{"compound": "tetragonal Mg2PtRhCu4", "space_group": "I4/mmm", "method": "DFT (r2SCAN)", "DOS near EF (about ±0.2 eV) [states/eV per atom]": 0.279}
{"compound": "hexagonal KGa3Al2SnP6", "space_group": "P63mc", "method": "hybrid DFT (HSE06)", "theoretical minimum direct energy gap [eV]": 1.30, "crystal density [g/cm3]": 3.47, "energy relative to competing phases [meV/atom]": 24}
{"compound": "Li3Ni2SbO6", "space_group": "C2/m", "system": "121Sb Mössbauer spectrum", "method": "DFT (r2SCAN)", "Sb Mössbauer isomer shift with respect to InSb [mm/s]": 7.32, "e²qQ for Sb [mm/s]": 1.07, "Sb-site Vzz [×10²¹ V/m²]": -2.44, "EFG asymmetry (Sb)": 0.79}
{"compound": "hexagonal BaAlGe", "space_group": "P-6m2", "method": "DFT (r2SCAN)", "root-mean-square displacement of Ba along one axis at 298 K [Å]": 0.102, "root-mean-square displacement of Al along one axis at 298 K [Å]": 0.169, "root-mean-square displacement of Ge along one axis at 298 K [Å]": 0.121}
{"compound": "Cu2Ga2S5", "space_group": "P-3m1", "method": "DFT (LDA)", "remark": "doubtful: it includes the strain energy of another functional's geometry", "E_f [eV atom⁻¹]": -0.5}
{"compound": "monoclinic BaCu8Mg2V6O26", "space_group": "Pm", "method": "DFT (r2SCAN)", "volume per atom [Å³/atom]": 12}
{"compound": "Ca4As2O(001) on top of Si(111)", "method": "r2SCAN+rVV10", "shortest distance across the interface [Å]": 2.52}
{"compound": "orthorhombic BaSr3", "space_group": "Pmmm", "method": "DFT (r2SCAN)", "stiffness coefficient c11 [GPa]": 20.7, "stiffness coefficient c12 [GPa]": 10.6, "stiffness coefficient c13 [GPa]": 1.7, "stiffness coefficient c22 [GPa]": 12.3, "stiffness coefficient c23 [GPa]": 9.5, "stiffness coefficient c33 [GPa]": 21.6}